First-principles data

Task: estimate the DFT (LDA) result for Co2AlSi2 (P-3m1).
Answer: crystallographic density Dx 5.69 g/cm^3 and electronic DOS g(EF) 0.28 per eV per atom

Q: What does DFT-r2SCAN give for AcBO3 (P6_3mc)?
A: The crystallographic density Dx is 7.11 g/cm^3, the E_hull (compound itself excluded from the hull) is 65 meV atom⁻¹ and the cohesive energy (E_coh) is 6.95 eV atom⁻¹.

Task: estimate the DFT-r2SCAN result for Li3S2 (P-3m1).
Answer: crystallographic density Dx 1.68 g/cm^3, E_hull (compound itself excluded from the hull) 78 meV atom⁻¹ and cohesive energy (E_coh) 3.41 eV atom⁻¹

Task: estimate the r2SCAN+rVV10 result for Ca5Sb2Te3Cl10 (P-3m1).
Answer: crystallographic density Dx 3.39 g/cm^3, E_hull (compound itself excluded from the hull) 28 meV atom⁻¹ and cohesive energy (E_coh) 3.97 eV atom⁻¹

Q: What does DFT-r2SCAN give for PtBeZn (F-43m)?
A: The crystallographic density Dx is 9.86 g/cm^3, the E_hull (compound itself excluded from the hull) is 333 meV atom⁻¹, the cohesive energy (E_coh) is 3.91 eV atom⁻¹ and the electronic DOS g(EF) is 0.28 per eV per atom.

Q: What does DFT-r2SCAN give for VO(BO3) (P3)?
A: The crystallographic density Dx is 1.90 g/cm^3, the E_hull (compound itself excluded from the hull) is 68 meV atom⁻¹ and the cohesive energy (E_coh) is 6.14 eV atom⁻¹.

Task: estimate the DFT-PBEsol result for AlB3As4 (P-43m).
Answer: crystallographic density Dx 4.695 g/cm^3, mean NN distance 2.156 angstrom, unit-cell edge length a 5.026 angstrom, average distance between Al and its 4 nearest neighbours 2.323 angstrom and average distance between B and its 4 nearest neighbours 2.132 angstrom

Task: estimate the DFT-r2SCAN result for NaLiMg2Bi2 (P-3m1).
Answer: crystallographic density Dx 5.19 g/cm^3, E_hull (compound itself excluded from the hull) 67 meV atom⁻¹ and cohesive energy (E_coh) 2.24 eV atom⁻¹

Task: estimate the DFT-r2SCAN result for SrCaPb (Pnma).
Answer: crystallographic density Dx 5.19 g/cm^3, E_hull (compound itself excluded from the hull) -45 meV atom⁻¹ and cohesive energy (E_coh) 2.99 eV atom⁻¹

Q: What does r2SCAN+rVV10 give for PtTeS (P3m1)?
A: The crystallographic density Dx is 9.37 g/cm^3, the E_hull (compound itself excluded from the hull) is 54 meV atom⁻¹, the cohesive energy (E_coh) is 4.28 eV atom⁻¹ and the electronic DOS g(EF) is 0.22 per eV per atom.

Task: estimate the r2SCAN+rVV10 result for KNH2 (P2_1/m).
Answer: crystallographic density Dx 1.80 g/cm^3, E_hull (compound itself excluded from the hull) -102 meV atom⁻¹ and cohesive energy (E_coh) 3.05 eV atom⁻¹
Experiment gives it a density of 1.64 g/cm³ (298 K).

Task: estimate the DFT (LDA) result for Ti4NbOs2Cu (P4/mmm).
Answer: crystallographic density Dx 10.51 g/cm^3 and electronic DOS g(EF) 0.87 per eV per atom